At the r2SCAN meta-GGA level, V4Ga2N (space group I41/amd) shows a NN V–N separation of 1.98 Å and a NN V–Ga separation of 2.65 Å.

According to r²SCAN with spin–orbit coupling, p-type conduction in BeAg2GeO4 (space group No. 82) (remark: The undoped crystal's own electrons and holes change the coefficient by 10 μV/K or more up to 10¹⁹ per cm³ at 900 K, and the second set's often at heavier doping and lower temperature too. Those values, of which some even have their sign reversed, hang on the gap, and on giving electrons and holes the same relaxation time. r2SCAN usually makes a gap too narrow. HSE06 gives these bands a gap of 2.16 eV) has a Seebeck coefficient (1e+18 cm⁻³ doping, 600 K) of 842 μV K⁻¹, a Seebeck coefficient (1e+19 cm⁻³ doping, 600 K) of 648 μV K⁻¹, a Seebeck coefficient (1e+20 cm⁻³ doping, 600 K) of 450 μV K⁻¹ and a Seebeck coefficient (1e+21 cm⁻³ doping, 600 K) of 252 μV K⁻¹.

At the r2SCAN meta-GGA level, Sr2Pt4InGa3 (space group P-4m2) shows a ΔE_f of -0.90 eV per atom.

According to MVS, the (10-11) face of Ag2Pt3 (space group No. 166) (film thickness 9.6 Å) has an electronic density of states near the Fermi level (within about 0.2 eV) of 0.842 states/eV per atom.

At the the study of a defect in HSE06 (with r²SCAN+rVV10's lattice and size correction) level, H_{i} in B3 beryllium telluride shows a HSE06 donor ionization energy of 1.80 eV, a HSE06 acceptor ionisation energy of the defect, measured from the top of the valence band of 0.87 eV, a deepest defect energy level above the VBM or below the CBM, whichever is closer (DFT-HSE06) of 0.87 eV and a HSE06 formation energy of H_i⁺ at the VBM (H2 gas reference) of 1.57 eV.

At the rev-vdW-DF2 level, Sn3Hf2Te10 (space group No. 164) (+2% biaxial strain parallel to (0001)) shows an electronic density of states near the Fermi level (within about 0.4 eV) of 0.462 states/eV per atom, a ΔE vs. the undeformed cell of 3.817 meV atom⁻¹ and an average in-plane stress (σ_xx + σ_yy)/2 (tensile > 0) of 1.087 GPa.

According to DD-r²SCANH, Ba4SbTe2I (space group No. 139) has a calculated lowest direct band-gap energy E_dir of 1.692 eV.

At the DFT-LDA level, Ga_{Si} in AgSr2GeSi2 (space group No. 69) (sublattice concentration 1/8) shows an electronic density of states near the Fermi level (within about 0.4 eV) of 0.298 states/eV per atom.

At the r²SCAN+U level, CrMn7O16 (space group No. 10) shows a stiffness matrix element C46 of 0.7 GPa.

According to r2SCAN meta-GGA, Al8Mn4Ho (space group No. 139) has an incompressibility of 97 GPa.

At the r²SCAN+U level, PuLa2O6 (space group No. 71) shows a ΔE_f of -3.32 eV per atom.

According to r2SCAN meta-GGA, FeTiGe (space group No. 189) has a number of electrons in occupied 3d states per Ti atom of 3.0, a titanium 3d band centre (filled states only, Fermi level at zero) of -1.90 eV, a number of electrons in occupied 3d states per Fe atom of 6.8, an iron 3d band centre (filled states only, Fermi level at zero) of -2.34 eV, a number of electrons in occupied 4s states per Ge atom of 1.4 and a germanium 4s band centre (filled states only, Fermi level at zero) of -9.59 eV.

At the r2SCAN meta-GGA level, RhTa (space group No. 166) shows an electronic density of states near the Fermi level (within about 0.2 eV) of 1.198 states/eV per atom, a mean magnitude of the group velocity on the Fermi surface of 4.564 10⁵ m/s and an energy difference ΔE with respect to the Pmma phase of 295.1 meV atom⁻¹.

According to HSE06 hybrid DFT, PbCu2O3 (space group Cmmm) (on the lattice of BaCu2O3) (remark: doubtful: a control may not isolate what it is meant to, or may not be quite as described; without LO-TO splitting) has a top zone-centre optical mode of 613 1/cm.

According to GW (G0W0 from r²SCAN), ZnRh2O4 (space group Fd-3m) has a calculated E_g of 2.33 eV. When it is measured, the band gap is 2.2 eV (spinel, approximate).

According to r²SCAN+U, NaFe(SO4)2 (space group C2/m) (at 300 K) has an ω at 50% κ_ph accumulation of 75 1/cm.

At the r²SCAN+U level, RbK2PuF6 (space group P21/c) shows a number of electrons in occupied 4p states per Rb atom of 6.0, a barycentre of the filled part of the Rb 4p band referenced to the valence band edge E_v of -11.15 eV, a number of electrons in occupied 3p states per K atom of 6.0, a barycentre of the filled part of the K 3p band referenced to the valence band edge E_v of -13.91 eV, a number of electrons in occupied 6d states per Pu atom of 0.9 and a barycentre of the filled part of the Pu 6d band referenced to the valence band edge E_v of -5.62 eV.

According to r2SCAN meta-GGA, Ir6Ga5Al (space group Immm) has an Ir 5d partial density of states at the Fermi level per eV per Ir atom of 0.37, a Ga 4s partial density of states at the Fermi level per eV per Ga atom of 0.058, a Ga 4p partial density of states at the Fermi level per eV per Ga atom of 0.081 and an Al 3p partial density of states at the Fermi level per eV per Al atom of 0.072.

At the DFT (PBEsol) level, InCu4Cr (space group No. 216) shows a softest optical mode frequency at q = 0 (negative if unstable) of 84.14 1/cm.

According to r²SCAN with HSE06 band edges, V_{Nd} in Ruddlesden–Popper TiNdNaO4 (space group No. 129) (defect formation energy minimized over growth conditions) (remark: The perfect crystal gains by a distortion that a defect or a carrier set off in another calculation, so it is probably unstable at 0 K, and these numbers are for the undistorted form) has a defect formation energy ΔH_D,q (q = +3, E_F = E_V) of 4.09 eV, a defect formation energy ΔH_D,q (q = +2, E_F = E_V) of 4.22 eV, a defect formation energy ΔH_D,q (q = 0, E_F = E_V) of 5.29 eV, a defect formation energy ΔH_D,q (q = -2, E_F = E_V) of 8.76 eV and a defect formation energy ΔH_D,q (q = -3, E_F = E_V) of 9.19 eV.

According to r2SCAN meta-GGA, AlNi2Sc2 (space group No. 15) has a width of the photon-energy range with hyperbolic dispersion of 0.00 eV and an average imaginary part of the interband relative permittivity (800–2500 nm) of 41.

At the r2SCAN meta-GGA level, Sn3Au7Ca3 (space group No. 176) shows a DOS at the Fermi level (SOC included) of 0.42 per eV per atom.

At the r2SCAN meta-GGA level, Mg7SiN6 (space group No. 72) shows an energy separation between the two highest valence bands of 0.17 eV.

According to r2SCAN meta-GGA, Ca3ZnSn2 (space group Pnma) has a net spin moment μ_S from a spin-orbit calculation of 0.23 μB per formula unit.

At the HSE06 hybrid DFT level, L12 Co3V shows an electronic density of states near the Fermi level (within about 0.4 eV) of 0.351 states/eV per atom.

At the r²SCAN with HSE06 band edges level, interstitial H in Ti3GeO8 (space group C222) (remark: further charges may be stable) shows a photoluminescence linewidth at 300 K for recombination of a valence-band hole with the defect in charge state 0 of 0.60 eV.

At the optB88-vdW level, Cu4Co3 (space group No. 146) (remark: doubtful: it includes the strain energy of another functional's geometry) shows a ΔE_f of 0.15 eV per atom.

At the r2SCAN meta-GGA level, CuIrTaO6 (space group P42nm) shows an electron effective mass for density of states calculations of 2.2 m0, a CB effective density of states at 300 K of 8.1e+19 cm^-3, an energy offset of the next same-spin conduction band of 0.05 eV, a hole eff. mass of 4.5 m0, a m*_DOS,h of 7.4 m0 and an effective valence band density of states (300 K) of 5e+20 cm^-3.

According to HSE06 with spin–orbit coupling, electrons in Sn2OF2 (space group C2/m) has a peak τ-scaled power factor σS²/τ at 300 K of 11 ×10¹⁰ W/(m K² s), a peak τ-scaled power factor σS²/τ at 600 K of 29 ×10¹⁰ W/(m K² s) and a peak τ-scaled power factor σS²/τ at 900 K of 47 ×10¹⁰ W/(m K² s).

According to r2SCAN meta-GGA, AgLiO2 (space group No. 131) has a m_e* (∥ ab) of 0.76 m0 and an electron effective mass along c of 0.58 m0.

According to r²SCAN+rVV10, SnCaS2 (space group No. 11) has a stiffness matrix element C11 of 82.6 GPa, a stiffness matrix element C12 of 42.6 GPa, a stiffness matrix element C13 of 22.8 GPa, a stiffness matrix element C22 of 98.5 GPa, a stiffness matrix element C23 of 20.0 GPa and a stiffness matrix element C33 of 93.4 GPa.

According to r2SCAN meta-GGA, V15TaLu16O64 (space group No. 119) has a total magnetic moment per atom of 0.00 Bohr magnetons per atom.